Computed values

BaVI4 (P2/m)
functional: rev-vdW-DF2
cell volume: 239.2 Å³
number of formula units Z: 1

HfZrVN3 (P3m1, #156)
functional: PET-MAD-S 1.6 (machine-learned potential)
cell volume: 65.05 Å³
number of formula units Z: 1

AlPN2 (P-4m2, #115)
functional: PET-OMat-S (machine-learned potential)
cell volume: 43.44 Å³
number of atoms in the cell: 4
volume per atom: 10.86 Å³

TiTaWMo (Cmm2, #35)
functional: DFT-PBEsol
cell volume (Z = 2): 127.9 Å³
volume per atom: 15.99 Å³

Ni2UO6 (P312)
functional: r2SCAN+rVV10
cell volume: 94.86 Å³
number of formula units Z: 1

Sn4SSe3 (Pm)
functional: rev-vdW-DF2
cell volume (8 atoms): 212.8 Å³

MoTiTe4 (P4/mmm, #123)
functional: DFT-PBEsol
cell volume: 149.7 Å³
number of atoms in the cell: 6

NaNbO3 (R3c, #161)
functional: SCAN
cell volume (hexagonal axes): 363.1 Å³
number of atoms in the cell: 30